Compound, Symmetry, Method, Result
AlN, F-43m, GGA-PBEsol, unit cell volume (8 atoms) 83.89 Å³
IrOs2O6, P21/c, r²SCAN, volume of the conventional unit cell (18 atoms) 191.7 Å³
Ca2MgO2Cl2, I4/mmm, r²SCAN+rVV10, cell volume V 223.6 Å³; number of atoms in the cell 14; volume per atom 15.97 Å³
ScTeH, P-6m2, HSE, cell volume V (3 atoms) 49.49 Å³; volume per atom 16.50 Å³
Cu3GeO5, P-1, r²SCAN, unit-cell volume 197.1 Å³; number of atoms in the cell 18; volume per atom 10.95 Å³
ordered Mg0.5Cd0.5GeAs0.5P1.5, P1, r²SCAN+rVV10, unit cell volume (8 atoms) 181.2 Å³
VWNi2, R-3m, r²SCAN, cell volume V (hexagonal axes) 1917 Å³; number of formula units Z 39
Na3VB6O13, P212121, LAK, volume of the conventional unit cell 965.1 Å³; number of atoms in the cell 92
Rb2LuGaBr6, R-3, PET-OMAD-S (machine-learned potential), unit cell volume (hexagonal axes) 1026 Å³; number of formula units Z 3
HfCu4Ga, F-43m, PBEsol+SOC, cell volume 321.7 Å³; number of atoms in the cell 24
MgGaCl3, R3c, r²SCAN, unit-cell volume (hexagonal axes) 718.2 Å³; number of formula units Z 6; volume per atom 23.94 Å³
ordered SnHgS0.5TeSe0.5, Pm, rVV10, unit cell volume 232.4 Å³; number of atoms in the cell 8; volume per atom 29.04 Å³
Nb4Li3, P6/mmm, r²SCAN, unit cell volume (Z = 1) 115.8 Å³
TaV2Si6, C222, r²SCAN, conventional cell volume (18 atoms) 237.7 Å³; volume per atom 13.21 Å³
Fe3RuRh6, P21/m, r²SCAN, unit cell volume (20 atoms) 267.6 Å³
LaPbSn2, P4/mmm, r²SCAN, conventional cell volume 114.4 Å³; number of formula units Z 1; volume per atom 28.59 Å³
ordered In0.25Sc0.75N, I4/mmm, GGA-PBEsol, unit cell volume 185.0 Å³; number of atoms in the cell 16; volume per atom 11.56 Å³
Ba4Pt2AuZn, P-6m2, GGA-PBEsol, volume of the unit cell 298.4 Å³; number of formula units Z 1; volume per atom 37.30 Å³
Ba3BeN2O, P4/mmm, MACE-MPA-0 (machine-learned potential), cell volume V 146.4 Å³; number of formula units Z 1
zincblende TlP, -, r²SCAN, unit cell volume (Z = 4) 221.1 Å³
BeRh2O4, Fd-3m, HSE, unit cell volume 529.2 Å³; number of atoms in the cell 56; volume per atom 9.450 Å³
HgPd2Cu3, P-3m1, TM, cell volume 82.94 Å³; number of formula units Z 1
CuAu4Al, Cmmm, r²SCAN, unit cell volume (Z = 4) 411.1 Å³; volume per atom 17.13 Å³
ZrAuGe2, P4/mmm, GGA-PBEsol, cell volume V (Z = 1) 69.72 Å³
Pd5Ni, P-62m, GGA-PBEsol, cell volume (6 atoms) 84.27 Å³; volume per atom 14.04 Å³
CsUAuTe3, Cmcm, GGA-PBEsol, cell volume 813.6 Å³; number of formula units Z 4; volume per atom 33.90 Å³
NdCoSb2, P4/nmm, MACE-MPA-0 (machine-learned potential), unit cell volume 188.7 Å³; number of formula units Z 2
Hf5C4As, Immm, GAM, volume of the unit cell 275.7 Å³; number of atoms in the cell 20; volume per atom 13.79 Å³
GaS, R3m, r²SCAN+D3(BJ), "unit cell volume (hexagonal axes, Z = 6) 257.1 Å³; volume per atom 21.42 Å³"
Ba2TiTaO6, Fm-3m, PET-OMAD-S (machine-learned potential), unit cell volume (40 atoms) 523.9 Å³
VP4, C2/m, vdW-DF3-opt1, conventional cell volume 154.6 Å³; number of formula units Z 2
zincblende MgTe, -, GGA-PBEsol, cell volume V (8 atoms) 267.2 Å³